Calculated properties

compound	space group	method	result
tetragonal In₅As₄P	I4̄	r²SCAN+rVV10	volume of the conventional unit cell 551.2 Å³; number of formula units Z 2; volume per atom 27.56 Å³
AgPuO4	C2/m	r²SCAN+U	volume of the conventional unit cell (Z = 2) 167.5 Å³
monoclinic HgP₄	P2₁/c	PET-OMAD-S (machine-learned potential)	volume of the conventional unit cell (Z = 2) 207.1 Å³
rhombohedral AlIn₃NAs₃	R3m	DFT-r2SCAN	volume of the conventional unit cell (hexagonal axes) 569.2 Å³; number of formula units Z 3